Simulation summary

When YNb2Ge2 (space group I4/mmm) is calculated with r2SCAN, the N(E_F) is 0.31 per eV per atom. When Cr₃Cu₂GeS₈ (space group #166) is calculated with r2SCAN, the N(E_F) is 0.35 per eV per atom. When HfNiZn₅ (space group #123) is calculated with r2SCAN, the N(E_F) is 0.35 per eV per atom. We ran r2SCAN on YAgAs2 (space group I4/mmm) and found that its N(E_F) is 0.20 per eV per atom. When NiRu₄V₃ (space group #139) is calculated with r2SCAN, the N(E_F) is 0.69 per eV per atom. We ran r2SCAN on HfNiSi₂ (space group #71) and found that its N(E_F) is 0.46 per eV per atom. We ran r2SCAN on BNRhY (space group #129) and found that its N(E_F) is 0.27 per eV per atom. We ran r2SCAN+rVV10 on Cl₃Ir₂La₆Ru (space group #12) and found that its N(E_F) is 0.36 per eV per atom.